Calculated properties

Zr₁₅N₁₆ [P1̄], Beᵢ | r2SCAN meta-GGA | Be binding energy (one added atom): -0.06 eV | change in cell volume induced by one extra beryllium atom: -1.1 Å^3 | M_tot(host cell + one Be atom) − M_tot(host cell): 0.00 Bohr magnetons